Calculated properties

Q: What does LDA give for Ti2Pt2TlSb [I-42d]?
A: The cell volume V (Z = 4) is 466.7 Å³.

Q: What does PBE give for Pb2HfTiO6 [Pmm2]?
A: The cell volume is 139.3 Å³ and the number of formula units Z is 1.

Task: estimate the r2SCAN+rVV10 result for PbGe2Te3 [P3m1].
Answer: cell volume V 175.9 Å³ and number of formula units Z 1

Q: What does PBEsol give for hexagonal LiMg7 [P-6m2]?
A: The cell volume V is 176.5 Å³ and the number of atoms in the cell is 8.

Q: What does PBE give for LaBi [Pm-3m]?
A: The conventional cell volume is 66.50 Å³, the number of atoms in the cell is 2 and the volume per atom is 33.25 Å³.

Q: What does r²SCAN give for trigonal potassium tetrahydridoborate [P3m1]?
A: The cell volume (6 atoms) is 71.10 Å³ and the volume per atom is 11.85 Å³.

Q: What does r²SCAN give for tetragonal Ti2NbMo5 [I4/mmm]?
A: The unit cell volume is 253.8 Å³ and the number of atoms in the cell is 16.

Task: estimate the PET-MAD-S 1.6 (machine-learned potential) result for rock-salt cadmium monoxide.
Answer: unit cell volume 104.1 Å³ and number of formula units Z 4

Task: estimate the PET-OMAD-S (machine-learned potential) result for cinnabar-type CdTe [P3221].
Answer: unit-cell volume (Z = 3) 182.4 Å³

Q: What does HISS give for tetragonal KTlTe2 [I4/mcm]?
A: The cell volume is 567.5 Å³ and the number of formula units Z is 4.

Q: What does r²SCAN give for Ba2SrW2O9 [R-3m]?
A: The unit cell volume (hexagonal axes) is 581.0 Å³ and the number of formula units Z is 3.

Task: estimate the MACE-MPA-0 (machine-learned potential) result for ilmenite-type ZnSnO3 [R-3].
Answer: conventional cell volume (hexagonal axes) 356.7 Å³, number of atoms in the cell 30 and volume per atom 11.89 Å³

Q: What does HSE06 give for tetragonal Ag8Ge [I4/mmm]?
A: The unit-cell volume is 318.1 Å³ and the number of formula units Z is 2.

Task: estimate the MACE-MPA-0 (machine-learned potential) result for tetragonal ScPdLiAl [I-4m2].
Answer: unit-cell volume (Z = 2) 129.2 Å³

Q: What does PBEsol give for orthorhombic ScZr3N4 [Cmmm]?
A: The cell volume (16 atoms) is 185.9 Å³.

Q: What does r²SCAN give for cubic NiCdBi [F-43m]?
A: The unit cell volume (Z = 4) is 250.9 Å³.